First-principles data

r2SCAN+rVV10 run on TlAc3O3 [C2/m, No. 12] finished: net magnetic moment = 0.00 μB per formula unit
r2SCAN+U run on Li5Ni3Sn2O10 [P1] finished: net magnetic moment = 0.00 μB per formula unit
r2SCAN+rVV10 run on UPdSb [P6_3mc, No. 186] (remark: the magnetic order is undecided) finished: net magnetic moment = 0.00 μB per formula unit
PBE run on MnZnCoGaN [Pmmm] (remark: another spin order may be lower) finished: net magnetic moment = 2.39 μB per formula unit
optB88-vdW run on B2 LuIr finished: net magnetic moment = 0.00 μB per formula unit
r2SCAN+rVV10 run on barium copper sulfur fluoride (BaCuSF) [P4/nmm, No. 129] finished: net magnetic moment = 0.00 μB per formula unit
r2SCAN+rVV10 run on K2GdCl5 [Pnma] finished: net magnetic moment = 7.00 μB per formula unit
HSE06 run on LiCd2GaTe4 [I-4, No. 82] finished: net magnetic moment = 0.00 μB per formula unit
r2SCAN run on AcCd [Pm-3m, No. 221] finished: net magnetic moment = 0.25 μB per formula unit
r2SCAN0 run on Li2PdF6 [P4_2/mnm, No. 136] finished: net magnetic moment = 0.00 μB per formula unit
r2SCAN run on SnV2O6 [P-31m, No. 162] finished: net magnetic moment = 2.00 μB per formula unit
PBEsol+SOC run on Fe7Si [I4/mmm, No. 139] finished: net magnetic moment = 13.63 μB per formula unit